Computed values

* hexagonal Zn$_2$Mn$_3$O$_8$ (P6$_3$mc, hexagonal): r2SCAN+U and HSE06 ε(0) 13.8
* perovskite SrVO$_3$, double counting: following, kelvin: 600: r2SCAN+DMFT at 600 K, paramagnetic paramagnetic DMFT band gap 0.0 eV
* V10CrMo (C2/m): HSE (remark: doubtful: it relaxed to a cell whose proportions differ from the given one's by over 8%) mean atomic volume 13.1 A^3/atom
* Fm-3m ScN(100) on R-3 Y6WO12(01-12): r2SCAN+rVV10 ideal work of separation (W$_{sep}$) 1.05 J m⁻², shortest nearest-neighbour distance across the interface 1.99 angstrom, interface dipole (ID) -0.266 eV
* ZrTi3N4 (Cmmm): r²SCAN Drude plasma energy 7.2 eV, ⟨v_F²⟩^(1/2) 0.71 ×10⁶ m/s, ω$_{log}$ 30 meV, Allen–Dynes root-mean-square phonon frequency ω$_2$ 38 meV, electron-phonon coupling constant λ times mean square phonon energy 1200 meV², phonon energy ħω where cumulative λ(ω) reaches λ/2 27 meV
* tetragonal Ba$_2$WS$_5$ (I4mm, tetragonal), 300 K: r2SCAN+rVV10 lattice contribution to the thermal conductivity along a within one grain of size 100 nm 0.86 W/m·K, lattice contribution to the thermal conductivity along b within one grain of size 100 nm 0.86 W/m·K, lattice contribution to the thermal conductivity along c within one grain of size 100 nm 0.71 W/m·K
* NaSbF4 (P21/c): r2SCAN+rVV10 maximum phonon frequency 577 cm-1, highest LO phonon frequency at Γ 577 cm-1, average phonon frequency ⟨ω⟩ 240 cm-1, Debye temp. (from avg. phonon frequency) 460 K, largest phonon band gap 13 cm-1, vibrational zero-point energy 44.6 meV atom⁻¹
* gallium mononitride, In-on-Ga substitution neighboring a N monovacancy: HSE pair binding energy (positive = bound) for E$_F$ at the VBM 0.04 eV, pair binding energy (positive = bound) for E$_F$ at midgap 0.78 eV, pair binding energy (positive = bound) for E$_F$ at the CBM 0.83 eV, pair binding energy (positive = bound) for neutral pair from neutral constituents 0.83 eV
* orthorhombic NiRh$_2$Ir (Pmmm, orthorhombic): r²SCAN spin wave (SW) bandwidth W$_{SW}$ 158 meV, slowest spin-wave velocity v$_{sw}$ 16 km/s
* tetragonal MgAs$_4$ (P4$_1$2$_1$2, tetragonal), temperature: 300: Boltzmann equation in r2SCAN+rVV10 orientation-averaged phonon thermal conductivity at room temperature from r²SCAN Boltzmann transport calculations 3.41 W/m·K, 300 K lattice thermal conductivity (LTC) in the lowest-κ direction from r2SCAN Boltzmann transport calculations 2.84 W/m·K, r2SCAN Boltzmann-transport lattice thermal conductivity anisotropy (highest/lowest direction) at room temperature 1.30, mean ratio of phonon line width to phonon frequency at room temperature (DFT-BTE, r2SCAN) 1.20 %, proportion of κ$_L$ due to wave-like phonon tunnelling at room temperature (Boltzmann equation, r2SCAN) 4.13 %
* trigonal PbMnPuO$_6$ (P$\bar{3}$1c, trigonal): r²SCAN convex hull distance ΔE$_{hull}$ 92 meV atom⁻¹, cohesive energy 5.03 eV atom⁻¹, density ρ 7.78 g/cm3, formation enthalpy with spin-orbit coupling -2.124 eV atom⁻¹
* triclinic Cu(C$_2$SO$_4$F$_3$)$_2$·4H$_2$O (P$\bar{1}$, triclinic): r2SCAN+rVV10 electron effective mass for density of states calculations 8.5 m_0, effective conduction band density of states (300 K) 6.3e+20 per cm³, energy of the next same-spin conduction band above the lowest conduction band 2.09 eV, absolute energy difference between the majority- and minority-spin conduction band edges 2.14 eV, effective mass of a hole (m*$_h$) 37 m_0, hole DOS effective mass 9.8 m_0